Computed values

Li₂USnSe₄ (lithium uranium tin selenide) [P2/m, no. 10] | r2SCAN shifted to the HSE06 gap | refractive index at 589 nm (perpendicular to the bc plane) 2.75 | refractive index at 589 nm (along c) 3.06 | refractive index at 589 nm (along b) 3.67
Na₃LiSn₂O₆ (sodium lithium tin oxide) [C2/m, no. 12] | r2SCAN shifted to the HSE06 gap | refractive index at 589 nm (perpendicular to the ab plane) 1.78 | refractive index at 589 nm (along a) 1.81 | refractive index at 589 nm (along b) 1.82
RbMnI₂Br [I4cm, no. 108] | r2SCAN+U+rVV10 shifted to the HSE06 gap | refractive index at 589 nm (across c) 2.09 | refractive index at 589 nm (along c) 1.95
C₈H₉ClO₂ [Pnma, no. 62] | r2SCAN+rVV10 shifted to the HSE06 gap | refractive index at 589 nm (along a) 1.75 | refractive index at 589 nm (along b) 1.89 | refractive index at 589 nm (along c) 1.74
CaCo₃V₄O₁₂ (calcium cobalt vanadium oxide) [P1, no. 1] | r2SCAN+U shifted to the HSE06 gap | refractive index at 589 nm (at 24° from b) 2.81 | refractive index at 589 nm (at 64° from a) 2.90 | refractive index at 589 nm (at 27° from a) 3.08
Sn(AsO₄)F [Pnma, no. 62] | r2SCAN shifted to the HSE06 gap | refractive index at 589 nm (along a) 1.69 | refractive index at 589 nm (along b) 1.73 | refractive index at 589 nm (along c) 1.74
KLiP2O6 [C2/c] | r2SCAN shifted to the HSE06 gap | refractive index at 589 nm (along b) 1.51 | refractive index at 589 nm (at 17° from a) 1.52 | refractive index at 589 nm (at 16° from c) 1.53
Mn₃SBr₇ [P3, no. 143] | r2SCAN+U+rVV10 shifted to the HSE06 gap | refractive index at 589 nm (across c) 1.18 | refractive index at 589 nm (along c) 1.24
Sr₂SmCu₂TaO₈ [P4/mmm, no. 123] | r2SCAN shifted to the HSE06 gap | refractive index at 589 nm (across c) 2.48 | refractive index at 589 nm (along c) 2.10
Cu₂CdSiTe₂Se₂ [Fmm2, no. 42] | r2SCAN+rVV10 shifted to the HSE06 gap | refractive index at 589 nm (along a) 3.26 | refractive index at 589 nm (along b) 3.27 | refractive index at 589 nm (along c) 3.41
FrRb₂Au₃P₂ (francium rubidium gold phosphide) [R3̄m, no. 166] | r2SCAN+rVV10 shifted to the HSE06 gap | refractive index at 589 nm (across c) 3.50 | refractive index at 589 nm (along c) 2.93
akimotoite (magnesium metasilicate) [R3̄, no. 148] | r2SCAN shifted to the HSE06 gap | refractive index at 589 nm (across c) 1.71 | refractive index at 589 nm (along c) 1.70 [experimental value: MgSiO3 (clinoenstatite): refractive index 1.66 (at 589 nm, single value); MgSiO3 (enstatite): refractive index 1.66 (at 589 nm, single listed value)]
BaAg₂SiTeSe₃ [P1, no. 1] | r2SCAN+rVV10 shifted to the HSE06 gap | refractive index at 589 nm (at 39° from a) 2.76 | refractive index at 589 nm (at 33° from b) 2.96 | refractive index at 589 nm (at 48° from c) 3.05
MgCr₂Ge₄O₁₂ [C2, no. 5] | r2SCAN+U shifted to the HSE06 gap | refractive index at 589 nm (along c) 1.84 | refractive index at 589 nm (along b) 1.85 | refractive index at 589 nm (perpendicular to the bc plane) 1.86
AgCuAsO4 [I-4] | r2SCAN shifted to the HSE06 gap | refractive index at 589 nm (across c) 2.33 | refractive index at 589 nm (along c) 2.00
C₈H₆ClI [P1, no. 1] | r2SCAN+rVV10 shifted to the HSE06 gap | refractive index at 589 nm (at 51° from a) 1.80 | refractive index at 589 nm (at 39° from b) 2.06 | refractive index at 589 nm (at 17° from c) 2.19
Na₄Hf₂Ge₃O₁₂ [R3̄c, no. 167] | r2SCAN shifted to the HSE06 gap | refractive index at 589 nm (across c) 1.74 | refractive index at 589 nm (along c) 1.72
Ac₂GeCl₂ [P3̄m1, no. 164] | r2SCAN+rVV10 shifted to the HSE06 gap | refractive index at 589 nm (across c) 2.66 | refractive index at 589 nm (along c) 3.25
CeY₂UO₈ (cerium yttrium uranium oxide) [Pmmm, no. 47] | r2SCAN shifted to the HSE06 gap | refractive index at 589 nm (along a) 2.48 | refractive index at 589 nm (along b) 2.37 | refractive index at 589 nm (along c) 2.43
BiCuTe₂ (bismuth copper telluride) [Pnma, no. 62] | r2SCAN shifted to the HSE06 gap + SOC | refractive index at 589 nm (along a) 4.42 | refractive index at 589 nm (along b) 4.24 | refractive index at 589 nm (along c) 4.67
RbAgMnCl4 [P21/m] | r2SCAN+U+rVV10 shifted to the HSE06 gap | refractive index at 589 nm (along b) 1.75 | refractive index at 589 nm (at 39° from a) 1.76 | refractive index at 589 nm (at 23° from c) 1.80
Ba₃Bi₂O₈ (barium bismuth oxide) [R3̄m, no. 166] | r2SCAN shifted to the HSE06 gap | refractive index at 589 nm (across c) 2.08 | refractive index at 589 nm (along c) 2.12
CrSn2F6 [P-1] | r2SCAN+U+rVV10 shifted to the HSE06 gap | refractive index at 589 nm (at 30° from a) 1.77 | refractive index at 589 nm (at 59° from c) 1.83 | refractive index at 589 nm (at 31° from c) 1.93
TlPuO₄ (thallium plutonium oxide) [P2₁/c, no. 14] | r2SCAN shifted to the HSE06 gap | refractive index at 589 nm (along b) 2.34 | refractive index at 589 nm (at 42° from a) 2.37 | refractive index at 589 nm (at 45° from c) 2.54
Rb(NH3)2I [C2/c] | r2SCAN+rVV10 shifted to the HSE06 gap | refractive index at 589 nm (nearly perpendicular to the bc plane) 1.66 | refractive index at 589 nm (along b) 1.68 | refractive index at 589 nm (at 3° from c) 1.71
SnTa₃(PO₄)₆ [R3, no. 146] | r2SCAN shifted to the HSE06 gap | refractive index at 589 nm (across c) 1.65 | refractive index at 589 nm (along c) 1.40
SrZr(PO₄)₂ [C2/m, no. 12] | r2SCAN shifted to the HSE06 gap | refractive index at 589 nm (along b) 1.67 | refractive index at 589 nm (at 40° from a) 1.69 | refractive index at 589 nm (at 42° from c) 1.72
MgCo4O8 [R3m] | r2SCAN+U shifted to the HSE06 gap | refractive index at 589 nm (across c) 3.70 | refractive index at 589 nm (along c) 2.96
Cs₅GeAs₃ [Pnma, no. 62] | r2SCAN+rVV10 shifted to the HSE06 gap | refractive index at 589 nm (along a) 3.43 | refractive index at 589 nm (along b) 2.46 | refractive index at 589 nm (along c) 3.69
C₁₀H₁₄O₅ [P1̄, no. 2] | r2SCAN+rVV10 shifted to the HSE06 gap | refractive index at 589 nm (at 18° from b) 1.52 | refractive index at 589 nm (at 19° from c) 1.64 | refractive index at 589 nm (at 34° from a) 1.84
CuMn₃Cl₈ (copper manganese chloride) [C2/m, no. 12] | r2SCAN+U+rVV10 shifted to the HSE06 gap | refractive index at 589 nm (along b) 1.93 | refractive index at 589 nm (at 10° from c) 1.94 | refractive index at 589 nm (nearly perpendicular to the bc plane) 2.18
BaCaMn₂O₅ (barium calcium manganese oxide) [P4/mmm, no. 123] | r2SCAN+U shifted to the HSE06 gap | refractive index at 589 nm (across c) 2.32 | refractive index at 589 nm (along c) 2.13